DFT (r2SCAN) predicts that ZnGa2SiAs4 (I-42m, tetragonal) has an energy above hull of 1 meV/atom, a cohesive energy of 3.28 eV/atom and a density of 5.00 g/cm³.
hybrid DFT (HSE06) gives MgIn2O4 (Imma) a calculated least direct gap of 2.97 eV and a calculated band gap with spin-orbit coupling of 2.98 eV.
r²SCAN+SOC predicts that hole-type charge carriers in BaAg2SnS4 (I222, orthorhombic) (remark: The undoped crystal's own electrons and holes change the coefficient by 10 μV/K or more up to 10¹⁸ per cm³ at 900 K, and the second set's often at heavier doping and lower temperature too. Those values hang on the gap, and on giving electrons and holes the same relaxation time. r2SCAN usually makes a gap too narrow. HSE06 gives these bands a gap of 1.38 eV) has a Seebeck coefficient at 600 K (doping 1e+18 per cm³) of 497 μV/K, a Seebeck coefficient at 600 K (doping 1e+19 per cm³) of 301 μV/K and a Seebeck coefficient at 600 K (doping 1e+20 per cm³) of 128 μV/K.
DFT (PBEsol) predicts that Al2PBi (I-42d, tetragonal) has a lowest optical phonon at the zone centre (negative if imaginary) of 55.92 cm⁻¹.